DFT results

Within HSE06, SrPb$_2$BaO$_4$ in P4/mmm is found to have a unit cell volume of 147.2 Å³ and a number of atoms in the cell of 8. Within PBE, GeTiO$_3$ in Amm2 is found to have a volume of the unit cell of 126.4 Å³ and a number of atoms in the cell of 10.